First-principles data

crystal, symmetry, system, theory, Seebeck coefficient at 300 K and a hole concentration of 10¹⁹ cm⁻³ in the constant relaxation time approximation [μV K⁻¹], transport effective mass at a hole density of 10¹⁹ cm⁻³ and 300 K [m₀], Fermi surface complexity factor at a hole concentration of 10¹⁹ cm⁻³ and 300 K, "(S²σ)_max for hole doping (CRTA, τ = 10 fs, T = 300 K) [μW/(cm K²)]", "p-type PF_max (best axis, 300 K, τ = 10 fs) [μW/(cm K²)]", p-type power factor anisotropy at 300 K (best-axis peak over worst-axis value at the same doping)
Bi3InTe6, "R3m, #160", "temperature: 300, bands: hse06, doping: 19", "Boltzmann transport at a constant relaxation time (r2SCAN's bands fitted to HSE06's, with spin-orbit coupling)", 119, 0.30, 1.3, 2.1, 2.6, 2.5